LaTi₂Rh₂ (I4/mmm, No. 139) by HSE06 => density of states within about 0.2 eV of the Fermi level 0.740 states/eV per atom
Ba₂IrZn₃Sn₄ (P4̄m2, No. 115) by r2SCAN => states at Fermi level with spin-orbit coupling 0.53 per eV per atom
monolayer SnS2 on Cd(0001) by r²SCAN+rVV10 => unrelaxed work of separation 0.575 J/m², spacing 2.98 Å, work function of the contact 3.91 eV, change of vacuum level on adding the sheet 1.15 eV
double perovskite Ca₂FeOsO₆ by r2SCAN => shear modulus 82 GPa, Young's modulus 214 GPa
Ti₃Pt₃Ge₂Si (Imm2, No. 44) by TM => calculated band gap 0.99 eV
ScRhGe (P6̄2m, No. 189) by r2SCAN => plasma frequency 4.09 eV, rms Fermi velocity 5.58 ×10⁵ m/s, resistivity times mean free path 17.9 ×10⁻¹⁶ Ω m², lowest plasma frequency 1.57 eV, highest plasma frequency 6.73 eV, resistivity times mean free path along best axis 6.91 ×10⁻¹⁶ Ω m²
CoIrSb₂ (P3̄m1, No. 164) by r2SCAN (remark: metallic, and in good metals electrons carry most of the heat) => bulk over shear modulus 1.72, longitudinal sound speed 4.34 km/s, transverse sound speed 2.48 km/s, mean sound speed 2.76 km/s, Debye temperature 313 K, minimum lattice thermal conductivity 0.75 W/(m K)
Li₆Nb₄Mn₅H₃₀ (Imm2, No. 44) by PBEsol+DMFT at 600 K with a fixed double counting, paramagnetic => paramagnet's gap by DMFT 0.0 eV, mass enhancement by DMFT 1.16, electronic heat capacity coefficient γ by DMFT, per formula unit 26.0 mJ/(mol K²), largest instantaneous local moment along one axis by DMFT 1.71 μB, lasting local moment by DMFT 0.21 μB
CuSn₄(101) slab (P4/nbm, No. 125), film 4.3 angstroms in thickness by HSEsol => work function 4.47 eV
Sm₆SbO₁₂(314̄2) slab (R3̄, No. 148) by r2SCAN (remark: perhaps lowered by a distortion) => surface energy 1.08 J/m²
Cu2HgSnTe2Se2 (C2), electrons by HSE06 with spin–orbit coupling => Seebeck coefficient at 600 K (doping 1e+18 per cm³) -240 μV/K, Seebeck coefficient at 600 K (doping 1e+19 per cm³) -160 μV/K, Seebeck coefficient at 600 K (doping 1e+20 per cm³) -90 μV/K
Cu₃(TeO₃)Cl₃ (P1̄, No. 2) by HSE06 => calculated least direct gap 1.76 eV, calculated band gap with spin-orbit coupling 1.75 eV
Ca₂Ag₅Zn₂Al (P4/mbm, No. 127) by r2SCAN => states at the Fermi level per eV per atom of its element (Ca 3d) 0.50, states at the Fermi level per eV per atom of its element (Ag 4d) 0.040, states at the Fermi level per eV per atom of its element (Zn 3d) 0.008, states at the Fermi level per eV per atom of its element (Al 3p) 0.42
Sr₂NiO₃F (P4/nmm, No. 129) by r2SCAN => formation energy -2.62 eV per atom
BaAu₃Al₂ (Cmcm, No. 63) by r2SCAN => reflectance (450 nm) 49 %, reflectance (550 nm) 50 %, reflectance (633 nm) 52 %, reflectance (650 nm) 52 %
NiTeSe (Cm, No. 8) by r²SCAN+rVV10 => absorption of a small sphere in water (400 to 700 nm) 19 μm²/μm³, absorption of a small sphere in water (700 to 1350 nm) 4.4 μm²/μm³
YbRu₃B₂ (P6/mmm, No. 191) by r2SCAN => magnetic moment 0.15 μB per atom
YBaCuFeO₅ (P4mm, No. 99), uniaxially strained by +2% along [001], zero transverse strain by r2SCAN (remark: not the ground state) => lowest optical phonon at the zone centre (negative if imaginary) 86.48 cm⁻¹
RhSnSbO6 (P42nm) by r2SCAN => highest phonon frequency 771 cm-1, mean phonon frequency 404 cm-1, Debye temperature of the mean phonon frequency 775 K, widest phonon gap 138 cm-1, zero point energy 75.2 meV/atom, isochoric specific heat at 298 K 0.368 J/(g K)
AmSi2 (I41/amd) by r2SCAN => unscreened plasma energy of free electrons 2.29 eV, least unscreened plasma energy over polarisations 1.95 eV, lowest plasmon 15.72 eV, sunlight absorbed by an opaque piece 44 %, daylight through a 10 nm film 22 %, width of hyperbolic range 0.00 eV
VCu₂ (P6/mmm, No. 191) by r2SCAN => formation energy 0.05 eV per atom
K₃TaF₈ (P6₃mc, No. 186) by r2SCAN => electron Frohlich coupling 34.3, mean longitudinal polar phonon 40 meV
W2NbIr (Ama2) by PET-OMAD-S (machine-learned potential) => lowest optical phonon at the zone centre (negative if imaginary) 83.82 cm⁻¹
Sc₂ZrSn (P4/mmm, No. 123) by r2SCAN => plasma frequency 3.55 eV, rms Fermi velocity 3.66 ×10⁵ m/s, resistivity times mean free path 14.9 ×10⁻¹⁶ Ω m², lowest plasma frequency 3.40 eV, highest plasma frequency 3.63 eV, resistivity times mean free path along best axis 14.1 ×10⁻¹⁶ Ω m²
VMn4Ga3 (P4/mmm) by r2SCAN => mean Bader basin volume (V) 12.0 Å³, mean Bader basin volume (Mn) 13.4 Å³, mean Bader basin volume (Ga) 16.1 Å³
PrRh3B2 (P6/mmm) by r2SCAN => superconducting temperature at other mu star without 4f moments (0.10) 8.2 K, superconducting temperature at other mu star without 4f moments (0.16) 5.0 K
BaCa₂MgSi₂O₈ (P3̄, No. 147), substitutional aluminum on the magnesium site, at the defect's most favorable μ limit by r²SCAN with HSE06 band edges => formation energy with Fermi level in mid gap -0.02 eV
AgGe₂AsSe₆ (C2/c, No. 15) by r²SCAN+rVV10 => distance to the next valence band 0.25 eV
In2SbP (I-42d) by r²SCAN+rVV10 and r²SCAN => mean electronic permittivity 12.43
TlU2Se6 (Immm) by r²SCAN+rVV10 => field gradient Vzz (Tl) 4.84 ×10²¹ V/m², field gradient's asymmetry (Tl) 0.24
Ba₄Al₂Ge₂AsP (Pm, No. 6) by r2SCAN => hole mass (harmonic mean over directions) 0.247 m_e, median energy of the optical transitions 2.229 eV
ScPt₃(111) (Pm3̄m)/LiO(0001) (P6₃/mmc) junction by r²SCAN+rVV10 (remark: this method failed a lab check: work of separation) => work of separation 1.78 J/m²